First-principles data

According to r2SCAN, BaSr2O3 (space group P-3m1) has an elastic compliance sum S11 + S12 at 0 K of 6.26 1/TPa, a 0 K compliance matrix element S13 of -2.21 1/TPa and a 0 K compliance matrix element S33 of 8.18 1/TPa.
At the r2SCAN+rVV10 level, Mo₂Se₃S (space group P3m1) shows an elastic compliance sum S11 + S12 at 0 K of 4.20 1/TPa, a 0 K compliance matrix element S13 of -0.96 1/TPa and a 0 K compliance matrix element S33 of 21.7 1/TPa.